| crystal | space group | method | result |
|---|---|---|---|
| monoclinic In4PAs3 | Pm, #6 | GFN1-xTB (tight binding) | unit-cell volume 221.4 Å³; number of formula units Z 1; volume per atom 27.67 Å³ |
| rhombohedral Zn3GaAl4 | R-3m, #166 | DFT-r2SCAN | volume of the unit cell (hexagonal axes, 24 atoms) 372.7 Å³; volume per atom 15.53 Å³ |
| Pb2SeTe | Imma | GFN1-xTB (tight binding) | unit cell volume 899.2 Å³; number of formula units Z 8 |
| CdHgSe2 | P-4m2 | r2SCAN+D3(BJ) | unit-cell volume 115.3 Å³; number of formula units Z 1 |
| InTiO(PO4) | Pna21 | r2SCAN+rVV10 | unit-cell volume (Z = 8) 868.5 Å³ |
| orthorhombic CSi7 | Amm2, #38 | GFN1-xTB (tight binding) | unit cell volume (Z = 2) 305.2 Å³; volume per atom 19.07 Å³ |
| NaTl-type LiZn | Fd-3m | PET-OMat-S (machine-learned potential) | unit-cell volume (16 atoms) 233.3 Å³; volume per atom 14.58 Å³ |
| Zn2Sb(BO3)3 | C2/c | r2SCAN+rVV10 | volume of the conventional unit cell 564.6 Å³; number of formula units Z 4 |
| tetragonal Pt2InSn | P4/mmm, #123 | BEEF-vdW | unit cell volume 76.47 Å³; number of atoms in the cell 4; volume per atom 19.12 Å³ |
| monoclinic Ca2Al3GaTe8 | Pm, #6 | DFT-PBEsol | unit cell volume 425.0 Å³; number of formula units Z 1 |
| orthorhombic La3IrO7 | Cmcm, #63 | DFT-PBEsol | volume of the conventional unit cell (44 atoms) 623.7 Å³ |
| β-In2Se3 | R-3m | PBE+D3(BJ) | unit-cell volume (hexagonal axes, Z = 3) 373.9 Å³ |